Calculated properties

r2SCAN+rVV10 run on BaAu₂P₄(001) [Fddd] on top of ZnS(110) [F4̄3m] finished: shortest distance across the interface = 2.21 Å